Task: estimate the rigid-ion Morse (force field) result for TiCoO₃ (R-3).
Answer: volume of the unit cell (hexagonal axes, 30 atoms) 318.0 Å³

Q: What does r2SCAN give for V₂RbSbO₈ (C2/m)?
A: The volume of the unit cell is 402.0 Å³ and the number of formula units Z is 2.

Task: estimate the r2SCAN result for PdLa₃Sb₂ (Pnma).
Answer: volume of the unit cell (Z = 4) 722.6 Å³

Task: estimate the r2SCAN result for ordered Hg₀.₂Zn₀.₈S₀.₂Se₀.₈ (I-4m2).
Answer: volume of the unit cell 466.0 Å³ and number of atoms in the cell 20

Task: estimate the r2SCAN+rVV10 result for AgBa₂Na₃Te₄ (P-3m1).
Answer: volume of the unit cell 691.6 Å³ and number of formula units Z 2

Task: estimate the r2SCAN result for Ru2Si (Pnma).
Answer: volume of the unit cell (12 atoms) 155.8 Å³

Q: What does MACE-MPA-0 (machine-learned potential) give for Sb2O3 (Pccn)?
A: The volume of the unit cell (Z = 4) is 376.7 Å³ and the volume per atom is 18.84 Å³.

Task: estimate the r2SCAN result for Rb2InGaF6 (R-3).
Answer: volume of the unit cell (hexagonal axes) 533.4 Å³ and number of formula units Z 3

Q: What does PET-OMat-S (machine-learned potential) give for PbScY (I4/mmm)?
A: The volume of the unit cell (Z = 4) is 330.5 Å³.

Q: What does CHGNet 0.3.0 (machine-learned potential) give for PdCo (R-3m)?
A: The volume of the unit cell (hexagonal axes, 6 atoms) is 80.83 Å³.

Task: estimate the r2SCAN result for IrNa₄O₄ (I4/m).
Answer: volume of the unit cell (18 atoms) 237.4 Å³

Q: What does PBEsol give for HfNb2O6 (P-3m1)?
A: The volume of the unit cell (Z = 1) is 91.46 Å³.

Q: What does PET-MAD-S 1.6 (machine-learned potential) give for rock-salt CaTe (Fm-3m)?
A: The volume of the unit cell (Z = 4) is 260.3 Å³ and the volume per atom is 32.54 Å³.

Q: What does PBEsol give for GaInTe₂ (Pmn2₁)?
A: The volume of the unit cell is 224.3 Å³, the number of formula units Z is 2 and the volume per atom is 28.03 Å³.

Task: estimate the HSE06 result for SbBO3 (Pc).
Answer: volume of the unit cell (20 atoms) 340.0 Å³

Task: estimate the MACE-MPA-0 (machine-learned potential) result for Al₅GaN₃P₃ (Cm).
Answer: volume of the unit cell (24 atoms) 361.3 Å³

Task: estimate the HSE06 result for Zn₃ZrHfSc (I4/mmm).
Answer: volume of the unit cell (24 atoms) 441.7 Å³ and volume per atom 18.40 Å³

Task: estimate the r2SCAN result for Au₈TaZr (Cmmm).
Answer: volume of the unit cell 358.8 Å³ and number of atoms in the cell 20

Task: estimate the MACE-MPA-0 (machine-learned potential) result for Ga₂SbB₂As₅ (Imm2).
Answer: volume of the unit cell 408.2 Å³, number of atoms in the cell 20 and volume per atom 20.41 Å³

Task: estimate the HSE06 result for In4BiSb3 (I4mm).
Answer: volume of the unit cell 471.7 Å³ and number of formula units Z 2

Task: estimate the PET-OMAD-S (machine-learned potential) result for Mg₂TlCsCl₆ (P-6m2).
Answer: volume of the unit cell 261.7 Å³, number of formula units Z 1 and volume per atom 26.17 Å³

Q: What does PBE give for FeAuCoGe₂ (Pmma)?
A: The volume of the unit cell (10 atoms) is 149.2 Å³.

Task: estimate the LDA result for ordered CuIn₀.₅Ga₀.₅Se₂ (I-4).
Answer: volume of the unit cell 353.9 Å³ and number of atoms in the cell 16

Q: What does LDA give for Ge2Ga2Te5 (P-3m1)?
A: The volume of the unit cell is 226.4 Å³ and the number of formula units Z is 1.